First-principles data

We ran SCAN on CoB (P-6m2) (on the lattice of RuB) and found that its density of states within about 0.2 eV of the Fermi energy is 0.487 states/eV per atom, its mean magnitude of the group velocity on the Fermi surface is 4.632 10⁵ m/s, its spin polarisation near the Fermi level is -18.82 % and its highest spin moment of any atom is 1.181 Bohr magnetons. When Sr2CuAuO4 (P4/mmm) is calculated with mBEEF (remark: doubtful: the cell isn't fully relaxed), the density of states within about 0.2 eV of the Fermi energy is 0.616 states/eV per atom, the spin polarisation near the Fermi level is -61.65 % and the highest spin moment of any atom is 0.110 Bohr magnetons. When Hf2Ti4AuSb (Pm) is calculated with HSE, the density of states within about 0.2 eV of the Fermi energy is 0.616 states/eV per atom. We ran LDA (VWN) on B19 MoPt (-1% uniaxial strain along [001]) and found that its density of states within about 0.2 eV of the Fermi energy is 0.766 states/eV per atom and its mean magnitude of the group velocity on the Fermi surface is 3.621 10⁵ m/s. When Nb2Mo (Cmcm) is calculated with GGA-PBEsol, the density of states within about 0.2 eV of the Fermi energy is 0.808 states/eV per atom. We ran r2SCAN+SOC on VRu3 (Pm-3m) and found that its density of states within about 0.2 eV of the Fermi energy is 1.114 states/eV per atom and its mean magnitude of the group velocity on the Fermi surface is 4.573 10⁵ m/s. We ran HSE on Ti2LiAl3 (Cmmm) and found that its density of states within about 0.2 eV of the Fermi energy is 0.285 states/eV per atom. When TiTa (P4/mmm) is calculated with GGA-PBEsol, the density of states within about 0.2 eV of the Fermi energy is 1.950 states/eV per atom and the mean magnitude of the group velocity on the Fermi surface is 3.841 10⁵ m/s. When Ti2Pd7 (C2/m) is calculated with v2-sregTM, the density of states within about 0.2 eV of the Fermi energy is 0.707 states/eV per atom. When Sn5GeSi3C (Cm) (-3% biaxial strain in the (001) plane) is calculated with HSE12, the density of states within about 0.2 eV of the Fermi energy is 0.023 states/eV per atom, the strain-induced change in total energy is 19.60 meV per atom and the mean in-plane normal stress in the tension-positive convention is -4.361 GPa. When BaAu5 (P6/mmm) is calculated with r²SCAN, the density of states within about 0.2 eV of the Fermi energy is 0.458 states/eV per atom. When Cu3Au-type TiIr3 (at 10 GPa) is calculated with OFR2, the density of states within about 0.2 eV of the Fermi energy is 0.650 states/eV per atom and the mean magnitude of the group velocity on the Fermi surface is 4.963 10⁵ m/s. When Ir3Pt2Al5 (P4/mmm) is calculated with SCAN, the density of states within about 0.2 eV of the Fermi energy is 0.234 states/eV per atom. We ran SCAN on Hf4AlC2As (P-6m2) (on the lattice of Hf4SnC2As) and found that its density of states within about 0.2 eV of the Fermi energy is 0.398 states/eV per atom. We ran GGA-PBEsol on ordered SrMg0.5Hg1.5 (Cm) (on the lattice of Sr2MgIn3) and found that its density of states within about 0.2 eV of the Fermi energy is 0.739 states/eV per atom. When SrCaIrGaO6 (Cm) (-2% uniaxial strain along [001]) is calculated with r²SCAN (remark: doubtful: two programs disagree under PBEsol), the density of states within about 0.2 eV of the Fermi energy is 0.349 states/eV per atom and the spin polarisation near the Fermi level is -98.97 %. When PtGe (R-3m) is calculated with AM05, the density of states within about 0.2 eV of the Fermi energy is 0.347 states/eV per atom and the mean magnitude of the group velocity on the Fermi surface is 10.11 10⁵ m/s. We ran rVV10 on TiZrS2Se2 (P-3m1) and found that its density of states within about 0.2 eV of the Fermi energy is 0.298 states/eV per atom, its arithmetic mean of the Voigt and Reuss shear moduli is 23.29 GPa, its modulus of elasticity (Hill average) is 57.95 GPa, its C11 is 109.9 GPa, its C12 is 24.41 GPa and its C13 is 14.29 GPa. We ran HSE on the CoAgCu2 (11-20) surface (R3m) (5.2 Å film) and found that its density of states within about 0.2 eV of the Fermi energy is 0.296 states/eV per atom, its spin polarisation near the Fermi level is -16.16 % and its highest spin moment of any atom is 2.061 Bohr magnetons. When CuSbTe (Pmn21) is calculated with GGA-PBEsol, the density of states within about 0.2 eV of the Fermi energy is 0.384 states/eV per atom. We ran r²SCAN on Hf2CrIn (P4/mmm) (+2.4% uniaxial strain along [100], other dimensions held) and found that its density of states within about 0.2 eV of the Fermi energy is 0.621 states/eV per atom, its mean magnitude of the group velocity on the Fermi surface is 3.329 10⁵ m/s, its strain-induced change in total energy is 7.112 meV per atom and its uniaxial normal stress (compression negative) is 4.745 GPa. When Hf2Pt6C (Fm-3m) (on the lattice of Hf2Rh6C) is calculated with vdW-DF-cx, the density of states within about 0.2 eV of the Fermi energy is 0.682 states/eV per atom. When Nb2Pt (I4/mcm) is calculated with HSE, the density of states within about 0.2 eV of the Fermi energy is 0.659 states/eV per atom, the arithmetic mean of the Voigt and Reuss shear moduli is 105.7 GPa, the modulus of elasticity (Hill average) is 275.5 GPa, the C11 is 371.3 GPa, the C12 is 185.6 GPa and the C13 is 130.0 GPa. When ordered MoTa0.5Nb0.5C2 (Pmmm) is calculated with r²SCAN, the density of states within about 0.2 eV of the Fermi energy is 0.468 states/eV per atom.